Q: What does r2SCAN give for tetragonal Ru3Hf2Sc (P4/mmm)?
A: The heat of formation is -0.81 eV per atom.

Q: What does r2SCAN give for trigonal MgCuSrF6 (P-31c)?
A: The pressure derivative of the band gap is -7.7 meV/GPa, the calculated slope of E_g versus the natural logarithm of volume is 0.56 eV, the calculated dE_g^dir/d ln V is 0.50 eV, the logarithmic volume derivative of the magnetic moment is 0.00 and the hydrostatic bulk modulus is 72.0 GPa.

Task: estimate the r2SCAN+rVV10 result for tetragonal InCo2Ta2Sb (P-4m2).
Answer: heat of formation -0.21 eV per atom

Task: estimate the r2SCAN result for a cubic Tc7U4Ge6(110) slab (Im-3m) (U2TcGe2-terminated, with 2 Tc beneath).
Answer: WF 3.48 eV

Q: What does PBEsol give for tetragonal CuAuHf2 (P4/mmm)?
A: The lowest zone-centre optic mode frequency (negative when imaginary) is 80.81 1/cm.

Q: What does r2SCAN give for orthorhombic Al9Ir3Ba2 (Cmcm)?
A: The D(E_F) is 0.27 per eV per atom.

Q: What does r2SCAN+rVV10 with HSE06 band edges give for the Ir(001)/ZnO(10−10) (wurtzite type) interface?
A: The electron barrier height is 0.483 eV.
Measurements on Ir on ZnO find a Schottky barrier for electrons of 0.54 eV ((000-1) face, O-polar, ideality factor 1.66, I-V).

Q: What does r2SCAN+rVV10 give for trigonal GaBaSb (P3m1) (temp. 300 K)?
A: The ω at 50% κ_ph accumulation (100 nm grains) is 59 1/cm and the ω at 90% κ_ph accumulation (100 nm grains) is 92 1/cm.

Q: What does r2SCAN give for tetragonal PtRh2ScB (P4/mmm)?
A: The nearest-neighbour bond length d(Pt–B) is 2.06 Å, the nearest-neighbour bond length d(Rh–B) is 2.06 Å and the nearest-neighbour bond length d(Sc–Rh) is 2.92 Å.

Task: estimate the r2SCAN result for tetragonal Al4PtPd3Sr2 (P-4m2).
Answer: bulk modulus K 89 GPa

Task: estimate the PBEsol result for orthorhombic PbHgTeSe (Pmm2).
Answer: DOS near E_F (about ±0.4 eV) 0.192 states/eV per atom and ΔH_mix relative to HgPbSe2 (P-4m2) and HgPbTe2 (P-4m2) 0.051 meV/atom

Q: What does r2SCAN+SOC give for a tetragonal In2Zr(001) slab (I41/amd) (20.3 Å thin film) (remark: doubtful: it includes the strain energy of another functional's geometry)?
A: The surface energy is 1.10 J m⁻².